Calculated properties

formula  space group  system  theory  remark  result
Rh₃GaSr₈O₁₆  No. 121  -  r2SCAN  -  states at the Fermi level per eV per atom of its element (Sr 4d) 0.047; states at the Fermi level per eV per atom of its element (Ga 4s) 0.001; states at the Fermi level per eV per atom of its element (Ga 4p) 0.012; states at the Fermi level per eV per atom of its element (Rh 4d) 1.79; states at the Fermi level per eV per atom of its element (O 2p) 0.28
SnMgCu₂Se₄  No. 121  free holes  r2SCAN with spin–orbit coupling  The undoped crystal's own electrons and holes change the coefficient by 10 μV/K or more up to 10¹⁸ per cm³ at 300 K, up to 10¹⁹ at 600 K and up to 10²⁰ at 900 K, and the second set's often at heavier doping and lower temperature too. Those values, of which some even have their sign reversed, hang on the gap, and on giving electrons and holes the same relaxation time. r2SCAN usually makes a gap too narrow. HSE06 gives these bands a gap of 0.91 eV  Seebeck coefficient at 600 K (doping 1e+18 per cm³) -94 μV/K; Seebeck coefficient at 600 K (doping 1e+19 per cm³) 248 μV/K; Seebeck coefficient at 600 K (doping 1e+20 per cm³) 286 μV/K; Seebeck coefficient at 600 K (doping 1e+21 per cm³) 130 μV/K
CoBaF₄  No. 36  -  r2SCAN  -  shear modulus 26 GPa; Young's modulus 67 GPa
LiTl2YbCl6  P21/c  -  r2SCAN+rVV10  -  energy above hull 0.0 meV/atom; cohesive energy 3.55 eV/atom; density 5.19 g/cm³; formation energy with spin-orbit coupling -1.882 eV/atom